## Cr2HoKO8 (P-3m1)
r²SCAN results
unit cell volume: 207.8 Å³
number of formula units Z: 1

## Ag5ScSi (P4/mmm)
PET-MAD-S 1.6 (machine-learned potential) results
remark: doubtful: it relaxed to a cell whose proportions differ from the given one's by over 8%
cell volume V (Z = 1): 129.5 Å³